r2SCAN meta-GGA predicts that C$_{3}$SSc$_{6}$ in P2$_{1}$/m has a number of electrons outside the atoms per formula unit of 0.64.
r2SCAN meta-GGA predicts that Ba$_{3}$Sr$_{2}$ in R-3m has a number of electrons outside the atoms per formula unit of 0.05.
r2SCAN meta-GGA predicts that InSc$_{4}$ in I4/m has a number of electrons outside the atoms per formula unit of 0.34.
r2SCAN meta-GGA gives Sc5Bi2 in Cmcm a number of electrons outside the atoms per formula unit of 0.43.